Computed values

LaGe₃ (P6₃/mmc)
functional: r2SCAN
reflectivity (450 nm): 60 %
reflectivity (550 nm): 65 %
reflectivity (633 nm): 63 %
reflectivity (650 nm): 62 %

Mg4Ag (I4/m)
functional: r2SCAN
reflectivity (450 nm): 89 %
reflectivity (550 nm): 87 %
reflectivity (633 nm): 86 %
reflectivity (650 nm): 86 %

GdPd3 (Pm-3m)
functional: r2SCAN
reflectivity (450 nm): 58 %
reflectivity (550 nm): 48 %
reflectivity (633 nm): 40 %
reflectivity (650 nm): 39 %

TbFe₂B₂ (I4/mmm)
functional: r2SCAN
reflectivity (450 nm): 44 %
reflectivity (550 nm): 41 %
reflectivity (633 nm): 50 %
reflectivity (650 nm): 52 %

Y₂Ni₄ZnAs₃ (P4̄m2)
functional: r2SCAN
reflectivity (450 nm): 41 %
reflectivity (550 nm): 42 %
reflectivity (633 nm): 44 %
reflectivity (650 nm): 45 %

PtSb (P2₁/m)
functional: r2SCAN
reflectivity (450 nm): 58 %
reflectivity (550 nm): 61 %
reflectivity (633 nm): 61 %
reflectivity (650 nm): 62 %

TaFe4Al (F-43m)
functional: r2SCAN
reflectivity (450 nm): 53 %
reflectivity (550 nm): 57 %
reflectivity (633 nm): 56 %
reflectivity (650 nm): 58 %

Y₃Au₄Al₄ (Immm)
functional: r2SCAN
reflectivity (450 nm): 49 %
reflectivity (550 nm): 50 %
reflectivity (633 nm): 51 %
reflectivity (650 nm): 50 %